Calculated properties

At the Stillinger-Weber (force field) level, 15R-zinc sulfide (R3m) shows a unit cell volume (hexagonal axes, 30 atoms) of 592.3 Å³. At the DFT (LDA) level, AuGaLiPt (F-43m) shows a unit cell volume (Z = 4) of 233.3 Å³. According to vdW-DF3-opt2, LiOH (P4/nmm) has a unit cell volume of 52.92 Å³ and a number of atoms in the cell of 6. According to DFT-PBEsol, Ga3NSb2 (P3m1) has a unit cell volume of 135.4 Å³ and a number of formula units Z of 1. According to MACE-MPA-0 (machine-learned potential), NiPdSn4 (P4/mmm) has a unit cell volume (6 atoms) of 134.8 Å³. At the DFT-r2SCAN level, PbMgF6 (Fm-3m) shows a unit cell volume (32 atoms) of 527.0 Å³. At the DFT-PBEsol level, BaCaO6Ti2 (Cm) (remark: doubtful: it relaxed to a cell whose proportions differ from the given one's by over 8%) shows a unit cell volume of 242.7 Å³, a number of formula units Z of 2 and a volume per atom of 12.13 Å³. At the DFT-HSE06 level, Ba3SrMg2S4Br4 (Amm2) shows a unit cell volume (28 atoms) of 806.4 Å³.